With r2SCAN, we obtain for SrRhPdSb2 (P4/nmm) a Poisson's ratio of 0.39, a density ρ of 7.86 g/cm^3 and a bulk modulus of elasticity of 90.5 GPa.